Simulation summary

With PBEsol+D3(BJ), we obtain for infinite-layer CuCaO2 a conventional cell volume (Z = 1) of 44.54 Å³.
With PET-OMat-S (machine-learned potential), we obtain for Ag2Au2CaBa (space group C2/m) a volume of the unit cell of 319.3 Å³ and a number of formula units Z of 2.
With SevenNet-l3i5 (machine-learned potential), we obtain for PbTaSe2 (space group P-6m2) a volume of the unit cell (4 atoms) of 99.28 Å³.
With r2SCAN-L, we obtain for RuNb2 (space group P-3m1) a conventional cell volume of 99.08 Å³, a number of atoms in the cell of 6 and a volume per atom of 16.51 Å³.
With MACE-MPA-0+D3(BJ) (machine-learned potential), we obtain for SnAl2MgO6 (space group P-3m1) a cell volume (10 atoms) of 111.5 Å³ and a volume per atom of 11.15 Å³.
With DFT-PBEsol, we obtain for InAg2BS4 (space group I-4) a cell volume of 313.4 Å³ and a number of formula units Z of 2.
Calculations on LaK3Cl6 (space group P21/c) with r2SCAN+rVV10 yield a unit cell volume (20 atoms) of 632.2 Å³.
With DFT-PBEsol, we obtain for GaCo2Ge2 (space group P-3m1) a volume of the unit cell (Z = 1) of 66.80 Å³.
Calculations on Ni3CoSi4 (space group Pmc21) with DFT-PBEsol yield a unit cell volume of 187.4 Å³ and a number of atoms in the cell of 16.
Calculations on Mn6CrVNb4 (space group I4/mmm) with GAM yield a unit cell volume (Z = 2) of 321.4 Å³.
With DFT-PBEsol, we obtain for Sr2SeTe (space group R3m) a unit cell volume (hexagonal axes) of 537.2 Å³, a number of formula units Z of 3 and a volume per atom of 44.76 Å³.
With DFT-PBEsol, we obtain for Ru2SrCaO6 (space group Amm2) a conventional cell volume (20 atoms) of 228.2 Å³ and a volume per atom of 11.41 Å³.
With WC, we obtain for YMgNO (space group P4/mmm) a cell volume V of 50.02 Å³, a number of formula units Z of 1 and a volume per atom of 12.51 Å³.
With DFT-PBEsol, we obtain for MoTaO4 (space group P21/c) a unit cell volume (12 atoms) of 135.4 Å³.
With DFT (r2SCAN), we obtain for Rb4BrF3 (space group R-3m) a cell volume V (hexagonal axes) of 628.3 Å³ and a number of atoms in the cell of 24.
Calculations on CaCd2TeO6 (space group R3) with SevenNet-0 (machine-learned potential) yield a cell volume V (hexagonal axes) of 411.6 Å³ and a number of atoms in the cell of 30.
With DFT (r2SCAN), we obtain for LiMg (space group P4/mmm) a unit cell volume (Z = 1) of 40.69 Å³ and a volume per atom of 20.34 Å³.
With DFT (r2SCAN), we obtain for CoKCsF6 (space group F-43m) a unit-cell volume (Z = 4) of 633.6 Å³.
With r2SCAN+rVV10, we obtain for GaKSe2 (space group I-4m2) a unit cell volume of 205.8 Å³ and a number of atoms in the cell of 8.
With DFT-PBEsol, we obtain for V2NbTaS6 (space group R3) a volume of the conventional unit cell (hexagonal axes) of 492.7 Å³, a number of formula units Z of 3 and a volume per atom of 16.42 Å³.
With DFT (r2SCAN), we obtain for gamma-WAg2O4 (space group Fd-3m) a conventional cell volume of 816.5 Å³ and a number of atoms in the cell of 56.
With DFT (r2SCAN), we obtain for Bi2PtPd (space group P-3m1) a conventional cell volume (4 atoms) of 91.54 Å³.
Calculations on PtRh2 (space group Pnma) with DFT (r2SCAN) yield a unit-cell volume (12 atoms) of 170.8 Å³ and a volume per atom of 14.23 Å³.
Calculations on chalcopyrite InLiTe2 (space group I-42d) with r2SCAN+rVV10 yield a volume of the conventional unit cell (16 atoms) of 522.6 Å³.